Simulation summary

Q: What does DFT-PBEsol give for BeBr3Rb (Cmc21)?
A: The formation energy per atom is -1.48 eV atom⁻¹.